[DFT (r2SCAN)] Hf2ScZn (I4/mmm): unit cell volume = 327.2 Å³, number of atoms in the cell = 16
[DFT (r2SCAN)] Ta3Se (Pm-3n): unit-cell volume = 137.2 Å³, number of atoms in the cell = 8, volume per atom = 17.15 Å³
[PET-MAD-S 1.6 (machine-learned potential)] Ni3O2Sn2 (R-3m): unit cell volume (hexagonal axes) = 304.0 Å³, number of atoms in the cell = 21, volume per atom = 14.48 Å³
[CHGNet 0.3.0 (machine-learned potential)] AuNb2V (P4/mmm): volume of the unit cell = 67.81 Å³, number of atoms in the cell = 4, volume per atom = 16.95 Å³
[DFT-PBE] Sc2GaN3 (I4/mmm): volume of the unit cell (12 atoms) = 132.7 Å³, volume per atom = 11.06 Å³
[hybrid DFT (HSE06)] Cu2HgLaZn (F222): conventional cell volume (20 atoms) = 400.8 Å³
[DFT-PBEsol] As2PTlZn3 (P-6m2): unit cell volume (Z = 1) = 148.0 Å³
[DFT (r2SCAN)] F6FeNaSr (P212121): unit cell volume = 516.2 Å³, number of formula units Z = 4
[SevenNet-l3i5 (machine-learned potential)] Hf2NbO8Ta (Cmm2): conventional cell volume = 300.7 Å³, number of formula units Z = 2, volume per atom = 12.53 Å³
[r2SCANh] Cd15Mg8O32PbZn8 (C2/m): conventional cell volume = 1446 Å³, number of atoms in the cell = 128
[r2SCAN+rVV10] Ba3Cu2Ge2 (Immm): unit-cell volume = 406.1 Å³, number of formula units Z = 2
[DFT-PBE] BeLaMn12 (Fm-3c): cell volume V = 1381 Å³, number of formula units Z = 8, volume per atom = 12.33 Å³
[rev-vdW-DF2] SSe7TaW3 (Cm): conventional cell volume (24 atoms) = 494.3 Å³
[r2SCAN+rVV10] BiInSn (I4mm): volume of the unit cell (Z = 2) = 167.6 Å³, volume per atom = 27.94 Å³
[DFT (r2SCAN)] O4Pb2Si (C2): volume of the conventional unit cell = 281.4 Å³, number of formula units Z = 2
[DFT (r2SCAN)] B-type Ho2O7Si2: unit-cell volume (Z = 4) = 517.4 Å³, volume per atom = 11.76 Å³
[r2SCAN+U] CrO6Sc2Zn (P21/c): conventional cell volume = 418.0 Å³, number of formula units Z = 4, volume per atom = 10.45 Å³
[DFT (LDA)] O4S2Sn2TiZr (I4mm): unit cell volume = 326.9 Å³, number of formula units Z = 2
[PET-OMAD-S (machine-learned potential)] Ir4Si4Ta2TiZr (Pm): cell volume V = 177.1 Å³, number of atoms in the cell = 12, volume per atom = 14.76 Å³
[DFT (r2SCAN)] Ba2GeN4Si (I-4): conventional cell volume (16 atoms) = 241.6 Å³
[SOGGA] Pd5Ru (C2/m): unit-cell volume = 169.4 Å³, number of formula units Z = 2
[r2SCAN+rVV10] I5Nb3Te3Ti (R3m): cell volume V (hexagonal axes) = 1057 Å³, number of formula units Z = 3
[DFT-PBEsol] Ag2GeHgO2Te2 (C2): unit cell volume (Z = 2) = 336.9 Å³
[DFT-PBEsol] NaMgAs (P4/nmm): unit cell volume (Z = 2) = 136.9 Å³